Computed values

Within r²SCAN with spin–orbit coupling, valence-band holes in monoclinic Y(SeO<sub>3</sub>)F (P2<sub>1</sub>/c, no. 14) is found to have a Seebeck coefficient at 900 K and a carrier concentration of 1e+18 cm⁻³ of 813 μV K⁻¹, a Seebeck coefficient at 900 K and a carrier concentration of 1e+19 cm⁻³ of 615 μV K⁻¹, a Seebeck coefficient at 900 K and a carrier concentration of 1e+20 cm⁻³ of 416 μV K⁻¹ and a Seebeck coefficient at 900 K and a carrier concentration of 1e+21 cm⁻³ of 216 μV K⁻¹.
Electrons in NiSi64 (P-43m) was studied in HSE06 with spin–orbit coupling, where its Seebeck coefficient at 900 K and a carrier concentration of 1e+18 cm⁻³ equals -528 μV K⁻¹, its Seebeck coefficient at 900 K and a carrier concentration of 1e+19 cm⁻³ equals -429 μV K⁻¹, its Seebeck coefficient at 900 K and a carrier concentration of 1e+20 cm⁻³ equals -243 μV K⁻¹ and its Seebeck coefficient at 900 K and a carrier concentration of 1e+21 cm⁻³ equals -106 μV K⁻¹.
Within HSE06 with spin–orbit coupling, n-type carriers in tetragonal Cu<sub>2</sub>MgTiSe<sub>4</sub> (I-42m, no. 121) is found to have a Seebeck coefficient at 900 K and a carrier concentration of 1e+18 cm⁻³ of -734 μV K⁻¹, a Seebeck coefficient at 900 K and a carrier concentration of 1e+19 cm⁻³ of -536 μV K⁻¹, a Seebeck coefficient at 900 K and a carrier concentration of 1e+20 cm⁻³ of -342 μV K⁻¹ and a Seebeck coefficient at 900 K and a carrier concentration of 1e+21 cm⁻³ of -168 μV K⁻¹.
Within HSE06 with spin–orbit coupling, valence-band holes in tetragonal ThGeTe (I4/mmm, no. 139) is found to have a Seebeck coefficient at 900 K and a carrier concentration of 1e+21 cm⁻³ of 52 μV K⁻¹.
Within r²SCAN with spin–orbit coupling, valence-band holes in monoclinic strontium thiocyanate (C2/c, no. 15) is found to have a Seebeck coefficient at 900 K and a carrier concentration of 1e+18 cm⁻³ of 792 μV K⁻¹, a Seebeck coefficient at 900 K and a carrier concentration of 1e+19 cm⁻³ of 594 μV K⁻¹, a Seebeck coefficient at 900 K and a carrier concentration of 1e+20 cm⁻³ of 396 μV K⁻¹ and a Seebeck coefficient at 900 K and a carrier concentration of 1e+21 cm⁻³ of 202 μV K⁻¹.
Electrons in La3BiO7 (Cmcm) was studied in HSE06 with spin–orbit coupling, where its Seebeck coefficient at 900 K and a carrier concentration of 1e+18 cm⁻³ equals -603 μV K⁻¹, its Seebeck coefficient at 900 K and a carrier concentration of 1e+19 cm⁻³ equals -405 μV K⁻¹, its Seebeck coefficient at 900 K and a carrier concentration of 1e+20 cm⁻³ equals -216 μV K⁻¹ and its Seebeck coefficient at 900 K and a carrier concentration of 1e+21 cm⁻³ equals -70 μV K⁻¹.
Valence-band holes in tetragonal La<sub>2</sub>MoO<sub>6</sub> (I-42m, no. 121) was studied in HSE06 with spin–orbit coupling, where its Seebeck coefficient at 900 K and a carrier concentration of 1e+18 cm⁻³ equals 835 μV K⁻¹, its Seebeck coefficient at 900 K and a carrier concentration of 1e+19 cm⁻³ equals 636 μV K⁻¹, its Seebeck coefficient at 900 K and a carrier concentration of 1e+20 cm⁻³ equals 438 μV K⁻¹ and its Seebeck coefficient at 900 K and a carrier concentration of 1e+21 cm⁻³ equals 238 μV K⁻¹.
N-type carriers in orthorhombic TaNiTe<sub>5</sub> (Cmcm, no. 63) was studied in r²SCAN with spin–orbit coupling (remark: The undoped crystal's own electrons and holes change the coefficient by 10 μV/K or more up to 10²⁰ per cm³ at 300 K, up to 10²⁰ at 600 K and up to 10²¹ at 900 K, and the second set's often at heavier doping and lower temperature too. Those values hang on the overlap, and on giving electrons and holes the same relaxation time. r2SCAN can close a real gap. HSE06 gives these bands no gap), where its Seebeck coefficient at 900 K and a carrier concentration of 1e+18 cm⁻³ equals -4 μV K⁻¹, its Seebeck coefficient at 900 K and a carrier concentration of 1e+19 cm⁻³ equals -4 μV K⁻¹, its Seebeck coefficient at 900 K and a carrier concentration of 1e+20 cm⁻³ equals -4 μV K⁻¹ and its Seebeck coefficient at 900 K and a carrier concentration of 1e+21 cm⁻³ equals -7 μV K⁻¹.
Within r²SCAN with spin–orbit coupling, n-type carriers in tetragonal MgZnTe<sub>2</sub> (P-4m2, no. 115) is found to have a Seebeck coefficient at 900 K and a carrier concentration of 1e+18 cm⁻³ of -479 μV K⁻¹, a Seebeck coefficient at 900 K and a carrier concentration of 1e+19 cm⁻³ of -294 μV K⁻¹ and a Seebeck coefficient at 900 K and a carrier concentration of 1e+20 cm⁻³ of -159 μV K⁻¹.
Within r²SCAN with spin–orbit coupling, valence-band holes in monoclinic SrCa(O<sub>2</sub>)<sub>2</sub> (C2, no. 5) is found to have a Seebeck coefficient at 900 K and a carrier concentration of 1e+18 cm⁻³ of 832 μV K⁻¹, a Seebeck coefficient at 900 K and a carrier concentration of 1e+19 cm⁻³ of 634 μV K⁻¹, a Seebeck coefficient at 900 K and a carrier concentration of 1e+20 cm⁻³ of 437 μV K⁻¹ and a Seebeck coefficient at 900 K and a carrier concentration of 1e+21 cm⁻³ of 252 μV K⁻¹.
N-type carriers in monoclinic tetraboron carbide (Cm, no. 8) was studied in HSE06 with spin–orbit coupling, where its Seebeck coefficient at 900 K and a carrier concentration of 1e+18 cm⁻³ equals -743 μV K⁻¹, its Seebeck coefficient at 900 K and a carrier concentration of 1e+19 cm⁻³ equals -545 μV K⁻¹, its Seebeck coefficient at 900 K and a carrier concentration of 1e+20 cm⁻³ equals -349 μV K⁻¹ and its Seebeck coefficient at 900 K and a carrier concentration of 1e+21 cm⁻³ equals -167 μV K⁻¹.
Within r²SCAN with spin–orbit coupling, valence-band holes in defect chalcopyrite zinc gallium telluride is found to have a Seebeck coefficient at 900 K and a carrier concentration of 1e+18 cm⁻³ of 621 μV K⁻¹, a Seebeck coefficient at 900 K and a carrier concentration of 1e+19 cm⁻³ of 430 μV K⁻¹, a Seebeck coefficient at 900 K and a carrier concentration of 1e+20 cm⁻³ of 242 μV K⁻¹ and a Seebeck coefficient at 900 K and a carrier concentration of 1e+21 cm⁻³ of 96 μV K⁻¹.
Within HSE06 with spin–orbit coupling, n-type carriers in hexagonal scandium trifluoride (P6/mmm, no. 191) is found to have a Seebeck coefficient at 900 K and a carrier concentration of 1e+18 cm⁻³ of -809 μV K⁻¹, a Seebeck coefficient at 900 K and a carrier concentration of 1e+19 cm⁻³ of -610 μV K⁻¹, a Seebeck coefficient at 900 K and a carrier concentration of 1e+20 cm⁻³ of -412 μV K⁻¹ and a Seebeck coefficient at 900 K and a carrier concentration of 1e+21 cm⁻³ of -215 μV K⁻¹.
Valence-band holes in monoclinic SnTa<sub>2</sub>O<sub>6</sub> (C2/m, no. 12) was studied in HSE06 with spin–orbit coupling, where its Seebeck coefficient at 900 K and a carrier concentration of 1e+18 cm⁻³ equals 771 μV K⁻¹, its Seebeck coefficient at 900 K and a carrier concentration of 1e+19 cm⁻³ equals 573 μV K⁻¹, its Seebeck coefficient at 900 K and a carrier concentration of 1e+20 cm⁻³ equals 375 μV K⁻¹ and its Seebeck coefficient at 900 K and a carrier concentration of 1e+21 cm⁻³ equals 180 μV K⁻¹.
Within HSE06 with spin–orbit coupling, valence-band holes in orthorhombic K<sub>2</sub>CuAs (Cmcm, no. 63) is found to have a Seebeck coefficient at 900 K and a carrier concentration of 1e+18 cm⁻³ of 783 μV K⁻¹, a Seebeck coefficient at 900 K and a carrier concentration of 1e+19 cm⁻³ of 585 μV K⁻¹, a Seebeck coefficient at 900 K and a carrier concentration of 1e+20 cm⁻³ of 388 μV K⁻¹ and a Seebeck coefficient at 900 K and a carrier concentration of 1e+21 cm⁻³ of 201 μV K⁻¹.
Within r²SCAN with spin–orbit coupling, holes in Sr4Cu2O7 (P21/c) (remark: The undoped crystal's own electrons and holes change the coefficient by 10 μV/K or more up to 10¹⁹ per cm³ at 900 K, and the second set's often at heavier doping and lower temperature too. Those values hang on the gap, and on giving electrons and holes the same relaxation time. r2SCAN usually makes a gap too narrow) is found to have a Seebeck coefficient at 900 K and a carrier concentration of 1e+19 cm⁻³ of 545 μV K⁻¹, a Seebeck coefficient at 900 K and a carrier concentration of 1e+20 cm⁻³ of 405 μV K⁻¹ and a Seebeck coefficient at 900 K and a carrier concentration of 1e+21 cm⁻³ of 215 μV K⁻¹.
Within r²SCAN with spin–orbit coupling, valence-band holes in rhombohedral Sr<sub>2</sub>AgO<sub>2</sub>F (R-3m, no. 166) (remark: The holes are so heavy that they may hop rather than move in bands, which the calculation assumes) is found to have a Seebeck coefficient at 900 K and a carrier concentration of 1e+18 cm⁻³ of 901 μV K⁻¹, a Seebeck coefficient at 900 K and a carrier concentration of 1e+19 cm⁻³ of 703 μV K⁻¹, a Seebeck coefficient at 900 K and a carrier concentration of 1e+20 cm⁻³ of 504 μV K⁻¹ and a Seebeck coefficient at 900 K and a carrier concentration of 1e+21 cm⁻³ of 305 μV K⁻¹.
Holes in NbFeSb (F-43m) was studied in r²SCAN with spin–orbit coupling (remark: The undoped crystal's own electrons and holes change the coefficient by 10 μV/K or more up to 10¹⁸ per cm³ at 600 K and up to 10¹⁹ at 900 K, and the second set's often at heavier doping and lower temperature too. Those values, of which some even have their sign reversed, hang on the gap, and on giving electrons and holes the same relaxation time. HSE06 gives these bands a gap of 1.25 eV), where its Seebeck coefficient at 900 K and a carrier concentration of 1e+18 cm⁻³ equals -97 μV K⁻¹, its Seebeck coefficient at 900 K and a carrier concentration of 1e+19 cm⁻³ equals 422 μV K⁻¹, its Seebeck coefficient at 900 K and a carrier concentration of 1e+20 cm⁻³ equals 422 μV K⁻¹ and its Seebeck coefficient at 900 K and a carrier concentration of 1e+21 cm⁻³ equals 233 μV K⁻¹.
N-type carriers in monoclinic MgZn<sub>3</sub>S<sub>4</sub> (Pm, no. 6) was studied in HSE06 with spin–orbit coupling, where its Seebeck coefficient at 900 K and a carrier concentration of 1e+18 cm⁻³ equals -442 μV K⁻¹, its Seebeck coefficient at 900 K and a carrier concentration of 1e+19 cm⁻³ equals -249 μV K⁻¹ and its Seebeck coefficient at 900 K and a carrier concentration of 1e+20 cm⁻³ equals -93 μV K⁻¹.
Within HSE06 with spin–orbit coupling, valence-band holes in cubic La<sub>3</sub>Au<sub>3</sub>Sb<sub>4</sub> (I-43d, no. 220) is found to have a Seebeck coefficient at 900 K and a carrier concentration of 1e+18 cm⁻³ of -125 μV K⁻¹, a Seebeck coefficient at 900 K and a carrier concentration of 1e+19 cm⁻³ of 451 μV K⁻¹, a Seebeck coefficient at 900 K and a carrier concentration of 1e+20 cm⁻³ of 319 μV K⁻¹ and a Seebeck coefficient at 900 K and a carrier concentration of 1e+21 cm⁻³ of 134 μV K⁻¹.
Within HSE06 with spin–orbit coupling, electrons in CaRh2B2 (Fddd) is found to have a Seebeck coefficient at 900 K and a carrier concentration of 1e+18 cm⁻³ of 13 μV K⁻¹, a Seebeck coefficient at 900 K and a carrier concentration of 1e+19 cm⁻³ of 13 μV K⁻¹, a Seebeck coefficient at 900 K and a carrier concentration of 1e+20 cm⁻³ of 11 μV K⁻¹ and a Seebeck coefficient at 900 K and a carrier concentration of 1e+21 cm⁻³ of -9 μV K⁻¹.
Within r²SCAN with spin–orbit coupling, valence-band holes in B-niobia (C2/c, no. 15) is found to have a Seebeck coefficient at 900 K and a carrier concentration of 1e+18 cm⁻³ of 803 μV K⁻¹, a Seebeck coefficient at 900 K and a carrier concentration of 1e+19 cm⁻³ of 605 μV K⁻¹, a Seebeck coefficient at 900 K and a carrier concentration of 1e+20 cm⁻³ of 407 μV K⁻¹ and a Seebeck coefficient at 900 K and a carrier concentration of 1e+21 cm⁻³ of 214 μV K⁻¹.
Within HSE06 with spin–orbit coupling, n-type carriers in orthorhombic zinc hydroxide fluoride (Pnma, no. 62) is found to have a Seebeck coefficient at 900 K and a carrier concentration of 1e+18 cm⁻³ of -523 μV K⁻¹, a Seebeck coefficient at 900 K and a carrier concentration of 1e+19 cm⁻³ of -326 μV K⁻¹ and a Seebeck coefficient at 900 K and a carrier concentration of 1e+20 cm⁻³ of -146 μV K⁻¹.
N-type carriers in monoclinic LiGaAs<sub>2</sub>O<sub>7</sub> (C2, no. 5) was studied in HSE06 with spin–orbit coupling, where its Seebeck coefficient at 900 K and a carrier concentration of 1e+18 cm⁻³ equals -516 μV K⁻¹, its Seebeck coefficient at 900 K and a carrier concentration of 1e+19 cm⁻³ equals -319 μV K⁻¹ and its Seebeck coefficient at 900 K and a carrier concentration of 1e+20 cm⁻³ equals -141 μV K⁻¹.